Simulation summary

tetragonal MoCu5 (#123) / r2SCAN / EFG tensor eigenvalue Vzz for Mo: -2.55 ×10²¹ V/m² / asymmetry parameter of the electric field gradient at Mo: 0.00 / magnitude of the Mo quadrupole coupling constant: 1.36 MHz / highest-frequency Mo NQR line: 0.407 MHz